DFT results

We ran r²SCAN on ordered Sr₀.₅Ca₀.₅AgZn in P3̄m1, #164 and found that its elastic stiffness C11 is 83.1 GPa, its elastic stiffness C12 is 46.8 GPa, its elastic stiffness C13 is 31.1 GPa, its elastic stiffness C33 is 47.2 GPa, its elastic stiffness C44 is 15.4 GPa and its elastic stiffness C14 is 0.2 GPa. When AgIn₅Te₈ in P4̄2m, #111 is calculated with r2SCAN+rVV10, the calculated logarithmic volume derivative of the minimum direct bandgap is -0.95 eV and the bulk modulus −V(∂P/∂V) is 29.3 GPa.